Simulation summary

DFT-r2SCAN gives Mg5Ga2 [Ibam] a superconducting gap Δ of 0.039 meV, a superconducting London penetration depth of 45 nm, a coherence length ξ of 3000 nm, a renormalized Sommerfeld coefficient γ0(1 + λep) of 7.7 mJ/(K² mol of formula units), a total density of states at EF (spin up + spin down) of 0.33 per eV per atom and a plasma frequency ωp of 5.1 eV.

PBEsol + spin-orbit coupling gives Heusler Au2HfIn a superconducting gap Δ of 0.076 meV, a superconducting London penetration depth of 43 nm, a coherence length ξ of 1600 nm, a renormalized Sommerfeld coefficient γ0(1 + λep) of 4.1 mJ/(K² mol of formula units), a total density of states at EF (spin up + spin down) of 0.29 per eV per atom and a plasma frequency ωp of 5.6 eV.

PBEsol + spin-orbit coupling gives the zirconium tin nitride Zr5Sn3N [P63/mcm, No. 193] a superconducting gap Δ of 0.019 meV, a superconducting London penetration depth of 93 nm, a coherence length ξ of 2400 nm, a renormalized Sommerfeld coefficient γ0(1 + λep) of 15 mJ/(K² mol of formula units), a total density of states at EF (spin up + spin down) of 0.52 per eV per atom and a plasma frequency ωp of 2.5 eV.